DFT results

WC run on Cs₂PtS₂ [Immm] finished: cell volume V (10 atoms) = 279.5 Å³
r2SCAN+rVV10 run on ferruccite (NaBF4) [Cmcm] finished: cell volume = 270.5 Å³, number of atoms in the cell = 24, volume per atom = 11.27 Å³
DFT (PBEsol) run on CuHfTiBi₃ [Pmm2] finished: cell volume V (6 atoms) = 131.3 Å³
r2SCAN meta-GGA run on In2Ga2AsP2Sb [P2] finished: cell volume = 205.3 Å³, number of formula units Z = 1, volume per atom = 25.66 Å³
r2SCAN+rVV10 run on ScNiZn3Bi4 [P21/m] finished: cell volume V = 828.0 Å³, number of atoms in the cell = 36, volume per atom = 23.00 Å³
r2SCAN+rVV10 run on SrBe₂N₂ [I4/mcm] finished: unit cell volume = 234.8 Å³, number of formula units Z = 4, volume per atom = 11.74 Å³
r2SCAN+rVV10 run on Cs₂K₃AgAs₂ [C222₁] finished: cell volume (Z = 4) = 1200 Å³, volume per atom = 37.49 Å³
HSE06 hybrid DFT run on zinc-blende BeTe finished: volume of the conventional unit cell (8 atoms) = 178.9 Å³, volume per atom = 22.36 Å³